Simulation summary

crystal & symmetry & system & observed & method & remark & result \\
\hline
Bi$_3$TeSe$_3$ & No. 11 & - & - & r2SCAN+rVV10 & - & mean Bader charge on bismuth atoms 0.92 e; mean Bader charge on tellurium atoms -0.55 e; mean Bader charge on selenium atoms -0.74 e \\
BaZnOSe & No. 63 & holes in the valence band & - & HSE06 with spin–orbit coupling & - & thermopower S with 1e+18 carriers/cm³ at 900 K 626 uV/K; thermopower S with 1e+19 carriers/cm³ at 900 K 428 uV/K; thermopower S with 1e+20 carriers/cm³ at 900 K 238 uV/K; thermopower S with 1e+21 carriers/cm³ at 900 K 97 uV/K \\
Al0.375Ga0.625N/In0.0625Al0.6875Ga0.25N on AlN(0001) & - & - & - & HSE06 with spin–orbit coupling & - & conduction band offset of In$_{0.0625}$Al$_{0.6875}$Ga$_{0.25}$N with respect to Al$_{0.375}$Ga$_{0.625}$N 0.157 eV; theoretical bandgap of Al$_{0.375}$Ga$_{0.625}$N 4.133 eV; theoretical bandgap of In$_{0.0625}$Al$_{0.6875}$Ga$_{0.25}$N 4.302 eV \\
Y$_2$Ir$_4$InSi$_3$ & No. 115 & - & - & r2SCAN meta-GGA & - & real part of the dielectric function at 633 nm 0.54; ε$_2$ at 633 nm 17 \\
LiMnIrO$_6$ & No. 149 & (11$\bar{2}$0)-oriented surface, 10.0 Å film & - & BEEF-vdW & doubtful & WF 6.8 eV \\
BaLaCuTiO$_6$ & No. 51 & - & - & r2SCAN meta-GGA & - & volume per atom 12 Å³ per atom \\
CeCoSb$_2$ & No. 129 & - & - & DFT (PBEsol) & - & total magnetic moment per atom 0.2 μB per atom \\
Ni2AuSn & Pmmn & - & - & r2SCAN meta-GGA & - & nearest-neighbour Ni–Sn distance 2.62 angstrom; nearest-neighbour Ni–Au distance 2.64 angstrom \\
TaNi$_5$ & No. 216 & -2.4% uniaxial strain along [111] & - & r2SCAN meta-GGA & - & frequency of the lowest Γ-point optical mode (negative values denote imaginary frequencies) 101.4 cm^-1 \\
amorphous TiO2 & - & interstitial C, mean over sites, Fermi level at the valence band's top, against graphite & - & r2SCAN meta-GGA & the same calculation in HSE06 failed its lab check; a learned potential made the glass & defect formation energy (q = +4) -7.04 eV; defect formation energy (q = +3) -4.29 eV; defect formation energy (q = +2) -2.21 eV; defect formation energy (q = 0) 3.36 eV \\
zircon-type ZrSiO$_4$ & - & - & formation enthalpy -2033.4 kJ/mol, or -3.5125 eV/atom (zircon) & SCAN & - & ΔH$_f$ -3.5 eV atom⁻¹ \\
Mg$_3$Mn$_2$O$_7$ & No. 36 & - & - & r2SCAN+U & - & Λ$_{50}$ (r2SCAN+U phonon BTE, 300 K) 35.4 nm; four-phonon contribution to the total scattering rate of heat-carrying phonons at 300 K (BTE, r2SCAN+U) 13.6 % \\
Pa$_2$CH$_2$ & No. 164 & - & - & r2SCAN meta-GGA & - & interband ε$_2$ averaged over 800–2500 nm 27 \\
Li2BeSiSe4 & I-4 & - & - & r2SCAN shifted to the HSE06 gap & - & energy at which direct absorption first reaches 1 per micrometre 4.13 eV; theoretical onset energy in excess of the band gap E$_g$ 0.55 eV; energy at which direct absorption first reaches 10 per micrometre 4.27 eV; α$_{dir}$(589 nm) 0.00 per μm; ideal solar cell efficiency η (thickness L = 0.5 μm, direct absorption) 0.0 % \\
Ta$_5$Mo$_2$ & No. 139 & - & - & PET-OMAD-S (machine-learned potential) & - & frequency of the lowest Γ-point optical mode (negative values denote imaginary frequencies) 51.89 cm^-1 \\
Ce$_3$Nd$_4$SmN$_8$ & No. 166 & - & - & r2SCAN meta-GGA & - & net magnetic moment excluding the Nd and Sm 4f moments 0.00 μB per formula unit \\